{"compound": "InRh2Zn", "space_group": "#225", "method": "HSE06", "unit-cell volume (Z = 4) [Å³]": 238.4, "volume per atom [Å³]": 14.90}
{"compound": "In15Mg2N24Sn2Y5", "space_group": "#143", "method": "r²SCAN", "unit-cell volume (Z = 1) [Å³]": 729.6}
{"compound": "Cs3Se4Ta", "space_group": "#121", "method": "MACE-MPA-0 (machine-learned potential)", "unit-cell volume (16 atoms) [Å³]": 791.5, "volume per atom [Å³]": 49.47}
{"compound": "AlB3N4", "space_group": "Pmm2", "method": "PBE+D3", "unit-cell volume [Å³]": 82.98, "number of atoms in the cell": 8}
{"compound": "Fe2Ga3N5", "space_group": "#36", "method": "r²SCAN", "unit-cell volume (Z = 4) [Å³]": 456.8}
{"compound": "Ga2HgPo4", "space_group": "#121", "method": "PET-MAD-S 1.6 (machine-learned potential)", "unit-cell volume (Z = 2) [Å³]": 479.8}
{"compound": "Pb4SeSnTe4", "space_group": "#160", "method": "LDA", "unit-cell volume (hexagonal axes, 30 atoms) [Å³]": 942.6}
{"compound": "Ca2HfO4", "space_group": "#55", "method": "r²SCAN", "unit-cell volume [Å³]": 183.0, "number of atoms in the cell": 14, "volume per atom [Å³]": 13.07}
{"compound": "Ni2Pd3PtSi3", "space_group": "#38", "method": "PBEsol", "unit-cell volume [Å³]": 233.6, "number of formula units Z": 2}
{"compound": "AuPdSb", "space_group": "#216", "method": "r²SCAN", "unit-cell volume (Z = 4) [Å³]": 256.2}
{"compound": "Co3NbSi4", "space_group": "#146", "method": "PET-OMat-S (machine-learned potential)", "unit-cell volume (hexagonal axes, Z = 3) [Å³]": 302.5}
{"compound": "C8Ta5Zr3", "space_group": "#166", "method": "PBEsol", "unit-cell volume (hexagonal axes, 48 atoms) [Å³]": 554.7, "volume per atom [Å³]": 11.56}
{"compound": "CdS6Zn5", "space_group": "#156", "method": "Stillinger-Weber (force field)", "unit-cell volume (12 atoms) [Å³]": 246.8}
{"compound": "Al3CuY2", "space_group": "#194", "method": "r²SCAN", "unit-cell volume [Å³]": 230.6, "number of formula units Z": 2}
{"compound": "Al2AsP", "space_group": "#160", "method": "PBE", "unit-cell volume (hexagonal axes, 12 atoms) [Å³]": 266.0, "volume per atom [Å³]": 22.17}
{"compound": "HfReSi", "space_group": "#189", "method": "PBEsol", "unit-cell volume [Å³]": 139.1, "number of formula units Z": 3, "volume per atom [Å³]": 15.46}